Calculated properties

SevenNet-0 (machine-learned potential) run on LaRu2GeP (I4mm, tetragonal) finished: conventional cell volume = 185.6 Å³, number of atoms in the cell = 10, volume per atom = 18.56 Å³
optPBE-vdW run on FrCdI3 (Pm-3m, cubic) finished: conventional cell volume (Z = 1) = 221.7 Å³
SevenNet-0+D3(BJ) (machine-learned potential) run on MgSnO2 (P4mm, tetragonal) finished: conventional cell volume (Z = 1) = 64.20 Å³
r2SCAN run on CaF2 (P-62m, hexagonal) finished: conventional cell volume = 109.1 Å³, number of formula units Z = 3, volume per atom = 12.12 Å³